Task: estimate the DFT (r2SCAN) result for tetragonal intermetallic Ag2In5 (I4/mmm, #139).
Answer: ΔHf 0.01 eV atom⁻¹

Task: estimate the DFT (r2SCAN) result for orthorhombic In3Al2P2As3 (Imm2, #44) (shear strain of +4.5% between the [100] and [001] directions) (remark: without LO-TO splitting).
Answer: ω_max(Γ) 403 1/cm

Task: estimate the r2SCAN with HSE06 band edges result for Al on the Mg site in hexagonal Mg3BN3 (P63/mmc, #194) (Wyckoff position 2b at (0, 0, 0.25), most favourable chemical potential limit for the defect).
Answer: E_form (EF at midgap) -0.54 eV

Task: estimate the hybrid DFT (HSE06) result for tetragonal BaCa4Cu2N4 (barium calcium copper nitride) (P4/ncc, #130).
Answer: calculated lowest direct bandgap 1.21 eV and calculated fundamental gap including spin–orbit effects 1.16 eV